Simulation summary

Formula	Space group	Theory	Remark	Result
YZnPO	P4/nmm, No. 129	r2SCAN meta-GGA	-	conventional cell volume 130.7 Å³; number of formula units Z 2; volume per atom 16.33 Å³
CoAu<sub>4</sub>Cu<sub>3</sub>	Pmmm, No. 47	HSE06 hybrid DFT	doubtful: the cell isn't fully relaxed	conventional cell volume (Z = 1) 119.8 Å³
Mg<sub>5</sub>RhPt<sub>6</sub>	Immm, No. 71	r2SCAN meta-GGA	-	conventional cell volume (24 atoms) 367.0 Å³
ordered Na<sub>0.5</sub>Li<sub>0.5</sub>O	P-6m2, No. 187	MACE-MPA-0 (machine-learned potential)	-	conventional cell volume (4 atoms) 48.00 Å³; volume per atom 12.00 Å³
CsCu(SO4)2	P-1	r2SCAN meta-GGA	-	conventional cell volume (Z = 1) 181.4 Å³; volume per atom 15.12 Å³
Hg7S3Te4	Imm2	Stillinger-Weber (force field)	-	conventional cell volume 830.7 Å³; number of formula units Z 2; volume per atom 29.67 Å³
ZnBeGe2N4	Pc	r2SCAN+rVV10	-	conventional cell volume (16 atoms) 162.9 Å³
SrPuO<sub>4</sub>	R-3m, No. 166	MACE-MPA-0 (machine-learned potential)	-	conventional cell volume (hexagonal axes, Z = 3) 251.0 Å³; volume per atom 13.95 Å³